- hexagonal ScAuSi (P-6m2), element: Au: r2SCAN, harmonic, at constant volume r2SCAN harmonic phonon heat capacity at 298 K 68.7 J/(mol K)